Simulation summary

rev-vdW-DF2 run on GeSb4S7 (#164) finished: volume of the unit cell = 283.3 Å³, number of atoms in the cell = 12
DFT (PBE) run on ordered Sn0.5Ge0.5Se2 (#65) finished: volume of the unit cell = 320.8 Å³, number of atoms in the cell = 12
r2SCAN+SOC run on Zn2InSb2 (I4/mmm) finished: volume of the unit cell = 253.6 Å³, number of formula units Z = 2, volume per atom = 25.36 Å³
SevenNet-l3i5 (machine-learned potential) run on TaMn2 (#194) finished: volume of the unit cell (12 atoms) = 157.9 Å³
EAM (force field) run on tetrataenite (NiFe) finished: volume of the unit cell (2 atoms) = 20.64 Å³
DFT (PBEsol) run on Cu2SnSeS2 (#9) finished: volume of the unit cell = 493.7 Å³, number of formula units Z = 4, volume per atom = 20.57 Å³
r2SCAN+U run on MnIr2O5 (#31) finished: volume of the unit cell (80 atoms) = 864.0 Å³, volume per atom = 10.80 Å³
MACE-MPA-0 (machine-learned potential) run on Ti6In2ON (#225) finished: volume of the unit cell (Z = 4) = 594.0 Å³
PET-MAD-S 1.6 (machine-learned potential) run on PbZn4SeTe4 (#160) finished: volume of the unit cell (hexagonal axes) = 907.1 Å³, number of formula units Z = 3
DFT (PBEsol) run on Ca4CdPb2 (#166) finished: volume of the unit cell (hexagonal axes, 21 atoms) = 654.8 Å³
DFT (PBEsol) run on Nb3W3C5 (#8) finished: volume of the unit cell (22 atoms) = 251.9 Å³
HSE06 hybrid DFT run on Ba2Sr3Ca(BO3)4 (#10) finished: volume of the unit cell = 301.0 Å³, number of atoms in the cell = 22, volume per atom = 13.68 Å³
r2SCAN meta-GGA run on KPtBi (#198) finished: volume of the unit cell = 386.4 Å³, number of formula units Z = 4
r2SCAN meta-GGA run on Rh2Si (#62) finished: volume of the unit cell = 157.6 Å³, number of atoms in the cell = 12
HSE06 hybrid DFT run on Li2SrNb2O7 (Cmcm) finished: volume of the unit cell = 560.2 Å³, number of formula units Z = 4, volume per atom = 11.67 Å³
r2SCAN+rVV10 run on ZrMo3S2Te6 (P3m1) finished: volume of the unit cell = 294.0 Å³, number of formula units Z = 1
DFT (PBEsol) run on Cs4SSe (R-3m) (remark: doubtful: it relaxed to a cell whose proportions differ from the given one's by over 8%) finished: volume of the unit cell (hexagonal axes) = 815.5 Å³, number of atoms in the cell = 18
r2SCAN meta-GGA run on HfVO4 (#12) finished: volume of the unit cell = 311.0 Å³, number of atoms in the cell = 24, volume per atom = 12.96 Å³
DFT (PBEsol) run on ordered Co2Si0.5Ge0.5 (#26) finished: volume of the unit cell (12 atoms) = 128.0 Å³
PET-OMat-S (machine-learned potential) run on delta-Al3Ni2 (P-3m1) finished: volume of the unit cell = 69.02 Å³, number of atoms in the cell = 5
r2SCAN meta-GGA run on MgMn2O4 (magnesium manganese(III) oxide) (#63) finished: volume of the unit cell (Z = 4) = 269.1 Å³
r2SCAN meta-GGA run on TiCo4Ga3 (#166) finished: volume of the unit cell (hexagonal axes) = 287.8 Å³, number of formula units Z = 3
MACE-MPA-0 (machine-learned potential) run on Ca3MnGa3Ge2 (#189) finished: volume of the unit cell = 191.5 Å³, number of atoms in the cell = 9
r2SCAN meta-GGA run on BaSr3Nb4O12 (#123) finished: volume of the unit cell = 266.4 Å³, number of formula units Z = 1